Calculated properties

Q: What does DFT-r2SCAN give for RbNdP<sub>4</sub>O<sub>12</sub> in C2/c?
A: The Fröhlich α (electrons) is 3.40, the e⁻ polaron binding energy is 165 meV, the polaron-renormalized electron effective mass is 1.1 m0 and the average LO phonon energy is 46 meV.

Task: estimate the DFT-HSE06 result for LaYBC<sub>2</sub> in I4mm.
Answer: calculated band gap 0.00 eV

Q: What does DFT-r2SCAN give for Rb<sub>3</sub>In(IO<sub>3</sub>)<sub>6</sub> in P-1?
A: The static relative permittivity is 8.5.

Q: What does PET-OMat-S (machine-learned potential) give for Sc<sub>5</sub>FeSe<sub>6</sub> in P-31m (remark: not the ground state; without LO-TO splitting)?
A: The ω<sub>max</sub>(Γ) is 269 cm^-1.

Task: estimate the DFT-r2SCAN result for the K<sub>2</sub>Y<sub>4</sub>Cu<sub>4</sub>Se<sub>9</sub> (100) surface in C2/m (half a plane of Se termination above K, from the bulk band edges).
Answer: VBM depth below vacuum 4.21 eV

Q: What does DFT-HSE06 give for SrCuN in Pnma?
A: The calculated smallest valence-to-conduction band separation at the same k-point is 1.15 eV and the bandgap calculated with spin–orbit coupling (SOC) is 1.14 eV.

Task: estimate the DFT-r2SCAN result for TaFe<sub>6</sub>Al<sub>5</sub> in P2/m.
Answer: enthalpy of formation -0.19 eV/atom

Q: What does MACE-MPA-0 (machine-learned potential) give for Ir<sub>3</sub>Cu in R-3m?
A: The lowest zone-centre optic mode frequency (negative when imaginary) is 73.57 cm^-1.

Task: estimate the DFT-r2SCAN result for CdAuF5 in P-1.
Answer: V/N 16.1 Å3/atom

Q: What does optPBE-vdW give for InCu in P6<sub>3</sub>/mmc?
A: The density of states N(E) averaged over approximately E<sub>F</sub> ± 0.4 eV is 0.432 states/eV per atom.

Task: estimate the DFT-r2SCAN result for LaNiRhAs<sub>2</sub> in P4/nmm.
Answer: bulk modulus under hydrostatic loading 133 GPa

Q: What does DFT-r2SCAN give for Rh<sub>4</sub>Co<sub>4</sub>Hg<sub>4</sub>Al<sub>3</sub>Ga in P-43m (at 6 GPa)?
A: The total magnetic moment per atom is 0.31 μB/atom.

Q: What does PET-OMAD-S (machine-learned potential) give for BeHgZn3Se5 in Imm2?
A: The V/N is 22.3 Å3/atom.

Task: estimate the DFT-HSE06 result for CaLuF<sub>5</sub> in C2/c.
Answer: calculated smallest valence-to-conduction band separation at the same k-point 8.63 eV

Q: What does r2SCAN+rVV10 give for YMg(110) deposited on Cu(111), lattice match 3?
A: The interfacial work of separation is 2.85 J m-2, the closest atomic contact across the interface is 2.61 Å and the Φ(YMg) − Φ(Cu) is -1.23 eV.

Q: What does DFT-r2SCAN give for SrCu(TeO3)2 in C2/c (at 300 K)?
A: The κ<sub>lat</sub> is 2.4 W/m·K, the isotopically pure lattice thermal conductivity is 2.4 W/m·K, the lattice thermal conductivity of a polycrystal with 100 nm grains is 1.9 W/m·K, the lattice component of thermal diffusivity is 1.2 mm²/s, the volumetric heat capacity at constant volume is 2.00 MJ/(m³ K) and the heat-capacity-weighted anharmonic linewidth-to-frequency ratio in percent is 2.7.

Task: estimate the r2SCAN+U result for CrTiF6 in P-1.
Answer: bulk modulus B<sub>0</sub> 32 GPa

Q: What does DFT-r2SCAN give for Cd2InPN4 in Pmn21?
A: The average electron effective mass is 0.19 m0.

Q: What does r2SCAN+U give for Ca<sub>3</sub>Mn<sub>2</sub>O<sub>7</sub> in Cmc2<sub>1</sub> (at 300 K)?
A: The frequency at 50% cumulative lattice thermal conductivity is 73 cm^-1 and the frequency at 90% cumulative lattice thermal conductivity is 276 cm^-1.

Task: estimate the r2SCAN+rVV10 result for LiPb(11-20) deposited on Ag(110).
Answer: interfacial work of separation 1.60 J m-2, closest atomic contact across the interface 2.77 Å and Φ(LiPb) − Φ(Ag) -0.39 eV

Q: What does DFT-r2SCAN give for Ti2RhPd in P4/mmm?
A: The Neel temperature is 152 K, the mean-field ordering temperature is 254 K, the Weiss temperature is 196 K and the spin-wave bandwidth is 487 meV.

Q: What does PBEsol+DMFT give for Ba<sub>2</sub>PtCoSb<sub>2</sub> in P-6m2?
A: The calculated band gap is 0.00 eV.

Task: estimate the DFT-r2SCAN result for Y2RhPd in P4/mmm.
Answer: V<sub>zz</sub> at the Y nucleus -1.90 ×10²¹ V/m², EFG asymmetry (Y) 0.34, V<sub>zz</sub> at the Rh nucleus -1.77 ×10²¹ V/m², EFG asymmetry (Rh) 0.00, V<sub>zz</sub> at the Pd nucleus 0.93 ×10²¹ V/m² and EFG asymmetry (Pd) 0.00

Q: What does DFT-HSE06 give for BaSrMgZnSi<sub>2</sub> in Pmm2 (1 + 1 superlattice) (remark: doubtful: it includes the strain energy of another functional's geometry)?
A: The enthalpy of formation is -0.40 eV/atom.

Q: What does r2SCAN+U give for K<sub>2</sub>NaPuF<sub>8</sub> in I4/mmm?
A: The V/N is 15.5 Å3/atom.

Q: What does DFT-r2SCAN give for GaRuSbO<sub>6</sub> in P4<sub>2</sub>nm?
A: The average Ga Bader charge is 2.05 e, the average Ru Bader charge is 1.95 e, the average Sb Bader charge is 3.05 e and the average O Bader charge is -1.18 e.

Q: What does DFT-r2SCAN give for KYMg<sub>17</sub> in R3m?
A: The bulk modulus B<sub>0</sub> is 35 GPa.

Task: estimate the r2SCAN+rVV10 result for IrTe<sub>6</sub>I<sub>3</sub> in R-3c.
Answer: average electron effective mass 0.29 m0

Task: estimate the r2SCAN+SOC result for TlAgTcBr<sub>6</sub> in P312.
Answer: magnetocrystalline energy 0.13 meV per magnetic atom

Task: estimate the DFT-r2SCAN result for SrAgO<sub>2</sub> in C2/m (at 300 K).
Answer: a-axis lattice thermal conductivity of a single 100 nm grain 4.8 W/m·K, intragrain lattice thermal conductivity along b for a grain size of 100 nm 3.6 W/m·K and intragranular κ<sub>lat</sub> along the c axis (grain size 100 nm) 3.7 W/m·K

Task: estimate the r2SCAN+rVV10 with HSE06 band edges result for Pb(111) on La-ended La2SiO5(010) (X1 oxyorthosilicate structure).
Answer: E<sub>c</sub> − E<sub>F</sub> at the interface 2.43 eV

Task: estimate the r2SCAN+rVV10 result for C<sub>6</sub>H<sub>15</sub>NO<sub>4</sub> in C2.
Answer: V<sub>zz</sub> at the N nucleus 2.12 ×10²¹ V/m², EFG asymmetry (N) 0.20, magnitude of the N quadrupole coupling constant 1.05 MHz and highest ν<sub>NQR</sub>(N) 0.838 MHz